Simulation summary

Q: What does r2SCAN meta-GGA give for Ti2AlSi3 (Amm2, No. 38)?
A: The ⟨q_Bader⟩(Ti) is 1.20 e, the ⟨q_Bader⟩(Al) is 1.20 e and the ⟨q_Bader⟩(Si) is -1.20 e.

Q: What does r2SCAN+U give for Co3U2O8 (Pnnm, No. 58)?
A: The ⟨q_Bader⟩(Co) is 1.41 e, the ⟨q_Bader⟩(U) is 2.85 e and the ⟨q_Bader⟩(O) is -1.24 e.

Task: estimate the r2SCAN meta-GGA result for K3PaSn2O6 (P-3m1, No. 164).
Answer: ⟨q_Bader⟩(K) 0.83 e, ⟨q_Bader⟩(Pa) 2.95 e, ⟨q_Bader⟩(Sn) 1.24 e and ⟨q_Bader⟩(O) -1.32 e

Q: What does r2SCAN meta-GGA give for Ni6SnGe (P-6m2, No. 187)?
A: The ⟨q_Bader⟩(Ni) is -0.12 e, the ⟨q_Bader⟩(Sn) is 0.57 e and the ⟨q_Bader⟩(Ge) is 0.15 e.

Task: estimate the r2SCAN+rVV10 result for Na4La3NpTe8 (R-3m, No. 166).
Answer: ⟨q_Bader⟩(Na) 0.86 e, ⟨q_Bader⟩(La) 1.75 e, ⟨q_Bader⟩(Np) 1.69 e and ⟨q_Bader⟩(Te) -1.29 e

Q: What does r2SCAN meta-GGA give for Ni2In-type CaF2 (P63/mmc)?
A: The ⟨q_Bader⟩(Ca) is 1.69 e and the ⟨q_Bader⟩(F) is -0.85 e.

Task: estimate the r2SCAN+rVV10 result for C5H16CdCl2O9P2 (P-1).
Answer: ⟨q_Bader⟩(Cd) 1.46 e, ⟨q_Bader⟩(H) 0.26 e, ⟨q_Bader⟩(C) 0.01 e, ⟨q_Bader⟩(P) 3.66 e, ⟨q_Bader⟩(O) -1.39 e and ⟨q_Bader⟩(Cl) -0.22 e

Task: estimate the r2SCAN meta-GGA result for Y6BiAs2P3 (C2/m, No. 12).
Answer: ⟨q_Bader⟩(Y) 1.82 e, ⟨q_Bader⟩(Bi) -1.56 e, ⟨q_Bader⟩(As) -1.83 e and ⟨q_Bader⟩(P) -1.90 e